First-principles data

r²SCAN gives orthorhombic Mg5Pd2 (Ibam) a ρλ figure of merit along the worst transport axis of 14.6 ×10⁻¹⁶ Ω m².
r2SCAN+rVV10 with HSE06 band edges predicts that a phosphorus atom occupying a silicon lattice site (P_Si) in tetragonal Mg2SnSiAs4 (I-4) has an ε(+1/0) − E_v of 1.41 eV, an E_c − ε(+1/0) of 0.48 eV, an ε(0/-1) − E_v of 1.57 eV and an E_c − ε(0/-1) of 0.32 eV.
r2SCAN+rVV10 predicts that C12H9CoO4 (C2/c) has a volume per atom of 9 A^3/atom.
r2SCAN+rVV10 predicts that CoSi(100) [P213]/Ir2P(100) [Fm-3m] has a work of separation (WoS) of 4.72 J m-2, a d_min (film–substrate) of 2.26 Å and a ΔΦ (CoSi relative to Ir2P) of -0.51 eV.
r²SCAN gives TiCuGa (Imma) a magnetic moment on the titanium atom of 0.99 μ_B and a magnetic moment on the copper atom of 0.05 μ_B.
r2SCAN+rVV10 gives triclinic CsIn2PuI6 (P1) an E_hull of 64 meV/atom, a crystal binding energy relative to isolated atoms of 2.94 eV atom⁻¹, a mass density of 4.86 g/cm^3 and a formation energy with SOC of -1.059 eV atom⁻¹.
r2SCAN+U predicts that MgMnAs2O7 (P21/c) has a V_zz(Mg) of 0.63 ×10²¹ V/m², an asymmetry parameter η of the Mg EFG tensor of 0.97, an absolute value of the nuclear quadrupole coupling constant of magnesium of 3.04 MHz, a highest-frequency Mg NQR line of 0.808 MHz, a V_zz(Mn) of 5.95 ×10²¹ V/m² and an asymmetry parameter η of the Mn EFG tensor of 0.09.
vdW-DF-cx predicts that cubic KPN2 (Fd-3m) has an average electron effective mass of 0.52 mₑ.
r²SCAN predicts that tetragonal WNi3Ga2 (P4/mmm) has a volume per atom of 12 A^3/atom.
r²SCAN gives orthorhombic HfO2 (hafnium dioxide) (Pmn21) (remark: doubtful) a harmonic average of the effective mass of holes over crystal directions of 3.193 mₑ.
r2SCAN+rVV10 gives the Tl(0001)–1L h-BN interface a work of adhesion W_adh for rigid separation of 0.293 J m-2, a monolayer–substrate separation of 3.537 Å, a WF of the contact of 3.583 eV and a vacuum level with the sheet relative to that without it of -0.413 eV.
GGA-PBEsol gives NaCdF3 (Pm-3m) a bulk modulus B of 64 GPa.
r²SCAN gives RbK2TbV2O8 (P-3m1) (remark: 4f moments left out) a magnetic moment per atom of 0.0 μB/atom.
r²SCAN predicts that a substitutionally disordered alloy of Fe0.25Mn0.75CoP (Pnma) has a volume per atom of 11 A^3/atom.
r2SCAN with spin–orbit coupling gives conduction-band electrons in monoclinic TeSeO (P21/m) a S (300 K, doping 1e+18 cm⁻³) of -449 μV K⁻¹, a S (300 K, doping 1e+19 cm⁻³) of -257 μV K⁻¹, a S (300 K, doping 1e+20 cm⁻³) of -108 μV K⁻¹ and a S (300 K, doping 1e+21 cm⁻³) of -45 μV K⁻¹.
r2SCAN with HSE06 band edges gives a germanium self-interstitial (Ge_i) in trigonal BaGe4O9 (barium tetragermanate) (P321) (remark: further charges may be stable) a zero-phonon line for hole capture in charge state +3 of 2.67 eV, a structural relaxation energy after a defect of charge +3 captures a hole of 1.86 eV, a mean phonon energy ħω for hole capture at q = +3 of 49 meV, a Huang–Rhys factor S (lower bound, hole capture, q = +3) of 37.8 and a classical hole capture barrier (q = +3) of 0.09 eV.
r2SCAN+rVV10 gives C13H15FO2 (P-1) a per-atom electron population of the occupied C(2p) states of 2.8, a mean energy of the filled carbon 2p states measured from the valence band edge of -4.47 eV, a per-atom electron population of the occupied H(1s) states of 0.7, a mean energy of the filled hydrogen 1s states measured from the valence band edge of -4.88 eV, a per-atom electron population of the occupied O(2p) states of 4.4 and a mean energy of the filled oxygen 2p states measured from the valence band edge of -3.13 eV.
r2SCAN+rVV10 predicts that triclinic Ca4Pb4Mg4W3TeO24 (P1) has a magnetic moment per atom of 0.0 μB/atom.
MACE-MPA-0 (machine-learned potential) predicts that LaSc2N (R-3m) has a C44 of 21.43 GPa and a ν_VRH of 0.252.
r2SCAN+D3(BJ) predicts that 2H-niobium(IV) sulfide (biaxially strained by +1.2% in the (0001) plane) has an average DOS within approximately ±0.2 eV of the Fermi level of 0.939 states/eV per atom, a strain energy of 4.587 meV/atom and a direction-averaged in-plane stress σ_ip (positive for tension) of 2.921 GPa.
PET-MAD-S 1.6 (machine-learned potential) gives cubic RhCu7 (Fm-3m) (biaxially strained by -1% in the (001) plane) a volume per atom of 12 A^3/atom.
r²SCAN predicts that orthorhombic Sr2CuF6 (Pba2) has a magnetic moment per atom of 0.1 μB/atom.
r²SCAN predicts that triclinic Pb2Bi2AsPO10 (P1) has an E_mix (ref. PbBiPO5 and PbBiAsO5, both P-1) of 3.111 meV/atom.
GW (G0W0@HSE06) gives tetragonal Li2ZnPbO4 (I-42m) (using the Li2CdPbO4 cell parameters) a calculated band gap of 2.3 eV.
r²SCAN predicts that orthorhombic Sr2ZnO3 (Immm) has a closest Zn–O contact distance of 1.99 Å and a closest Sr–O contact distance of 2.50 Å.
r²SCAN gives Ce3CrN6 (Cmc21) an average atomic basin volume of cerium from Bader analysis of 16.6 Å3, an average atomic basin volume of chromium from Bader analysis of 8.0 Å3 and an average atomic basin volume of nitrogen from Bader analysis of 14.3 Å3.
r²SCAN gives tetragonal Ca2Ni4As3P (P-4m2) a volume per atom of 16 A^3/atom.
r²SCAN predicts that rhombohedral MgAg3In3 (R-3) (remark: metallic, and in good metals electrons carry most of the heat) has a ratio of bulk modulus to shear modulus of 2.08, a v_l of 3.72 km/s, a transverse sound velocity of 2.02 km/s, an average sound velocity of 2.25 km/s, a Debye temperature T_D of 238 K and a κ_min of 0.55 W/m-K.
r²SCAN gives tetragonal Ag7Cu2 (I4/mmm) a volume per atom of 16 A^3/atom.
r2SCAN+U predicts that triclinic Na2LiNiCl6 (P1) has a closest Ni–Cl contact distance of 2.25 Å, a closest Li–Cl contact distance of 2.38 Å and a closest Na–Cl contact distance of 2.71 Å.
r²SCAN predicts that CeNiSn (Pnma) has a N(E_F) including spin-orbit coupling of 1.07 per eV per atom.
r2SCAN+U gives CuScF6 (Cm) a highest magnetic moment on any atom of 1.26 μ_B, a magnetization of 0.00 T and a lowest energy among non-FM spin configurations, referenced to FM of -51 meV per magnetic atom.